Computed values

## ScTi2B6 [P6/mmm]
r²SCAN results
enthalpy of formation: -1.0 eV per atom